Within GFN1-xTB (tight binding), ordered In₀.₂₅Al₀.₇₅P₀.₇₅As₀.₂₅ (#156) is found to have a unit cell volume (8 atoms) of 181.3 Å³.
Within EAM (force field), TaWMo (I4mm) is found to have a unit cell volume of 98.61 Å³, a number of formula units Z of 2 and a volume per atom of 16.43 Å³.
Within MACE-MPA-0+D3(BJ) (machine-learned potential), ordered Cd₀.₂Hg₀.₈Se (#119) is found to have a unit cell volume (20 atoms) of 591.5 Å³.
Ni₄PdCuSn₂ (#166) was studied in GGA-PBE, where its unit cell volume (hexagonal axes, Z = 3) equals 332.3 Å³ and its volume per atom equals 13.84 Å³.